Computed values

Formula; Space group; Method; Plasma energy [eV]; Root-mean-square Fermi velocity [×10⁵ m/s]; ρ0 × λ [×10⁻¹⁶ Ω m²]; Smallest principal plasma frequency [eV]; ħω_p (max) [eV]; ρλ product along the best axis [×10⁻¹⁶ Ω m²]
tetragonal Lu-Au compound LuAu2; I4/mmm; DFT (r2SCAN); 5.22; 8.14; 15.5; 5.21; 5.25; 14.1
In3Te2Se; I4/mmm; r2SCAN+rVV10; 6.13; 9.60; 12.9; 5.92; 6.23; 12.6
tetragonal Ni-Ir-Pt compound Ni4IrPt4; I4/mmm; DFT (r2SCAN); 5.25; 3.95; 8.81; 5.16; 5.30; 8.47
rhombohedral hafnium nitride Hf2N; R-3m; DFT (r2SCAN); 3.73; 4.27; 17.4; 2.94; 4.07; 15.2
V5Fe6Al; Immm; DFT (r2SCAN); 3.34; 2.39; 12.4; 2.84; 3.76; 10.6
monoclinic La-Pd-Au compound La2PdAu2; C2/m; DFT (r2SCAN); 3.06; 3.95; 22.7; 2.42; 3.69; 15.8
Fe(SO4)2; C2/m; r2SCAN+U+rVV10; 0.87; 1.51; 107; 0.15; 1.23; 54.4
trigonal SbSe; P-3m1; r2SCAN+rVV10; 0.48; 2.82; 685; 0.37; 0.53; 594
CuAg4Au4; I4/mmm; DFT (r2SCAN); 7.79; 12.2; 10.3; 7.68; 8.00; 9.64
alpha-Sm; -; DFT (r2SCAN); 3.50; 3.89; 16.4; 3.47; 3.55; 14.6
tetragonal zirconium nitride Zr4N3; I4/mmm; DFT (r2SCAN); 4.24; 4.43; 14.1; 4.16; 4.40; 13.7
BaCuP; P-6m2; DFT (r2SCAN); 0.64; 2.24; 311; 0.30; 0.76; 234
CaIr2GaSi; P4/nmm; DFT (r2SCAN); 4.24; 6.45; 18.0; 3.91; 4.39; 16.4
hexagonal Ca-Pd-Pt compound CaPd2Pt3; P6/mmm; DFT (r2SCAN); 4.90; 5.57; 12.3; 4.72; 5.24; 9.12
tetragonal La-Au-Zn compound LaAu3Zn4; P4/mmm; DFT (r2SCAN); 5.60; 7.29; 12.0; 4.63; 6.03; 10.1
Ca2AuIn; P4/mmm; DFT (r2SCAN); 5.57; 7.39; 13.4; 4.93; 5.86; 12.7
BaC8; P6/mmm; DFT (r2SCAN); 4.74; 7.07; 17.1; 1.60; 5.70; 12.2
Mo4Fe3; P6/mmm; DFT (r2SCAN); 3.33; 2.45; 12.2; 3.17; 3.41; 11.6
orthorhombic Yb-Ni-In compound YbNiIn4; Cmcm; DFT (r2SCAN); 4.36; 6.09; 16.6; 3.39; 5.19; 12.2
tetragonal Nb-Ir compound NbIr; P4/mmm; DFT (r2SCAN); 7.88; 7.10; 5.92; 7.81; 7.92; 5.78
tetragonal Ca-Mg-Ga compound Ca2MgGa7; P-4m2; DFT (r2SCAN); 4.22; 8.30; 25.0; 2.19; 4.93; 18.9
La2TiPt4Ge3; P-4m2; DFT (r2SCAN); 2.84; 3.12; 21.6; 1.38; 3.34; 15.9
Ti2Pd8Ge; Immm; DFT (r2SCAN); 2.28; 2.70; 31.0; 1.49; 2.77; 18.5
orthorhombic Fe-Ni-Pd compound Fe6Ni5Pd; Cmmm; DFT (r2SCAN); 6.39; 5.55; 8.38; 6.14; 6.64; 7.63
monoclinic hafnium zirconium nitride Hf5Zr2N2; C2/m; DFT (r2SCAN); 2.52; 2.24; 19.7; 2.22; 2.78; 16.4
CaNiAs2; I-4m2; DFT (r2SCAN); 4.97; 6.06; 12.4; 4.54; 5.74; 10.2
monoclinic silver copper selenide AgCu3Se2; C2/m; DFT (r2SCAN); 0.73; 3.45; 389; 0.50; 0.91; 229
tetragonal Mn-Ir-Pt compound MnIr2Pt; P4/mmm; DFT (r2SCAN); 4.80; 4.30; 10.3; 4.75; 4.91; 9.91
orthorhombic Zr-Cu-Ga compound Zr3Cu4Ga4; Immm; DFT (r2SCAN); 3.26; 4.59; 22.4; 2.99; 3.64; 19.5
orthorhombic Ta-Ru-Rh compound Ta3RuRh2; Imma; DFT (r2SCAN); 5.30; 4.56; 8.90; 4.53; 5.65; 8.08
BaSc4Al5; P4/mmm; DFT (r2SCAN); 3.17; 3.83; 20.7; 1.68; 3.70; 15.5
orthorhombic La-Mg-Cu compound La12MgCu5; Immm; DFT (r2SCAN); 1.61; 1.51; 31.6; 1.47; 1.80; 26.2